Task: estimate the HSE06 result for a (1 0 0)-oriented CsNaZnS₂ surface (space group C2/c, monoclinic) (10.0 Å film).
Answer: surface electron affinity χ 2.7 eV

Task: estimate the r²SCAN+rVV10 result for palladium ditelluride (space group Cmc2₁, orthorhombic).
Answer: exfoliation energy 32.7 meV/Å², E_exfol/atom 152 meV/atom and depth of the monolayer valence band maximum below the vacuum level 4.73 eV

Task: estimate the r²SCAN result for ordered Zr₀.₇₅Ti₀.₂₅ (space group Cmcm, orthorhombic).
Answer: (ρλ)_max (worst transport axis) 25.8 ×10⁻¹⁶ Ω m²

Q: What does r²SCAN give for nickel orthovanadate (space group Cmce, orthorhombic)?
A: The elastic tensor component C33 is 247 GPa and the elastic tensor component C66 is 70.0 GPa.

Task: estimate the rVV10 result for Ba₃Ti₂O₇ (space group Fmm2, orthorhombic).
Answer: calculated energy gap 2.2 eV

Q: What does HSE06 give for BaTiAs₂O₈ (space group C2/m, monoclinic)?
A: The cell volume per atom is 15 Å³/atom.

Q: What does rigid-ion Morse (force field) give for ordered Mg₀.₅Zn₀.₅O (space group C2/m, monoclinic) (-3% uniaxial strain along [010])?
A: The strain energy Es is 7.603 meV/atom and the uniaxial stress σ (positive in tension) is -8.944 GPa.

Q: What does LDA give for Hf2Zr2O (space group P4/mmm)?
A: The cell volume per atom is 17 Å³/atom.

Task: estimate the r²SCAN+rVV10 result for Ba₆Te₂Se₃S (space group C2/m, monoclinic) (at 300 K).
Answer: κL 3.0 W/mK, phonon thermal conductivity of the isotopically pure crystal 3.0 W/mK, κ_lat (grain size 100 nm) 2.0 W/mK, phonon thermal diffusivity Dph 2.8 mm²/s, volumetric heat capacity at constant volume 1.07 MJ/(m³ K) and heat-capacity-weighted relative anharmonic linewidth (% of phonon frequency) 2.0

Task: estimate the r²SCAN result for LiPdGeO4 (space group Imma).
Answer: minimum Ge–O interatomic distance 1.91 angstrom, minimum Li–O interatomic distance 2.02 angstrom and minimum Pd–O interatomic distance 2.03 angstrom

Task: estimate the r²SCAN result for Mg6SnSiNF (space group F-43m).
Answer: enthalpy of formation -0.8 eV per atom

Q: What does SevenNet-0 (machine-learned potential) give for ordered NbAs₀.₁₂₅P₀.₈₇₅ (space group Cmm2, orthorhombic) (at 12 GPa)?
A: The lowest zone-centre optic mode frequency (negative when imaginary) is 71.24 cm-1.